## Mn3Co3Ga2C [P42/mmc]
DFT-r2SCAN results
total magnetic moment: 12.70 μB per formula unit

## K2TiF6 (dipotassium hexafluorotitanate) [P-3m1]
DFT-r2SCAN results
magnetic moment: 0.00 μB/formula unit

## Sc3HfAs4 [Pm-3m]
DFT-r2SCAN results
total magnetic moment per formula unit: 0.00 μB

## LuCoSi [P63/mmc]
DFT-r2SCAN results
magnetic moment: 0.00 μB per formula unit